According to MACE-MPA-0 (machine-learned potential), Zn2VO4 (C2/m) has a cell volume V of 167.6 Å³ and a number of formula units Z of 2. According to r²SCAN+rVV10, AgCr2S4 (R3m) has a cell volume V (hexagonal axes) of 372.5 Å³ and a number of atoms in the cell of 21.